First-principles data

Ba2Sc2O5 in Pbam, No. 55, valence-band holes by r²SCAN with spin–orbit coupling (remark: The holes are so heavy that they may hop rather than move in bands, which the calculation assumes) -> thermoelectric power at 600 K and a carrier density of 1e+18 cm⁻³ 787 uV/K, thermoelectric power at 600 K and a carrier density of 1e+19 cm⁻³ 589 uV/K, thermoelectric power at 600 K and a carrier density of 1e+20 cm⁻³ 390 uV/K, thermoelectric power at 600 K and a carrier density of 1e+21 cm⁻³ 191 uV/K
C6H8AgN3O2 in P2_1, No. 4, valence-band holes by r²SCAN with spin–orbit coupling -> thermoelectric power at 600 K and a carrier density of 1e+18 cm⁻³ 755 uV/K, thermoelectric power at 600 K and a carrier density of 1e+19 cm⁻³ 556 uV/K, thermoelectric power at 600 K and a carrier density of 1e+20 cm⁻³ 358 uV/K, thermoelectric power at 600 K and a carrier density of 1e+21 cm⁻³ 157 uV/K
wolframite InTaO4 in P2/c, electrons by HSE06 with spin–orbit coupling -> thermoelectric power at 600 K and a carrier density of 1e+18 cm⁻³ -671 uV/K, thermoelectric power at 600 K and a carrier density of 1e+19 cm⁻³ -473 uV/K, thermoelectric power at 600 K and a carrier density of 1e+20 cm⁻³ -280 uV/K, thermoelectric power at 600 K and a carrier density of 1e+21 cm⁻³ -128 uV/K
Cs(NH3)NH2 in Pnma, No. 62, electron transport by r²SCAN with spin–orbit coupling -> thermoelectric power at 600 K and a carrier density of 1e+18 cm⁻³ -475 uV/K, thermoelectric power at 600 K and a carrier density of 1e+19 cm⁻³ -280 uV/K, thermoelectric power at 600 K and a carrier density of 1e+20 cm⁻³ -112 uV/K